Computed values

With AM05, we obtain for ordered Zn0.5Hg0.5O (C2/c, monoclinic) a volume of the conventional unit cell (16 atoms) of 205.1 Å³. With r2SCAN, we obtain for Mo3TiV2C6 (P3m1) a volume of the conventional unit cell of 118.0 Å³ and a number of atoms in the cell of 12. With MACE-MPA-0 (machine-learned potential), we obtain for AlMnPt (P63/mmc, hexagonal) a volume of the conventional unit cell of 88.63 Å³ and a number of formula units Z of 2. With PBEsol, we obtain for Ca2IrRhZn4 (Amm2) a volume of the conventional unit cell of 289.1 Å³ and a number of atoms in the cell of 16.